Calculated properties

LiPu3Cl8 in R-3m by r2SCAN+rVV10 => energy above hull 37 meV/atom, cohesive energy 4.30 eV/atom, states at Fermi level 0.97 per eV per atom, unenhanced Sommerfeld coefficient 27.6 mJ/(mol K²), density 5.56 g/cm³, formation energy with spin-orbit coupling -2.295 eV/atom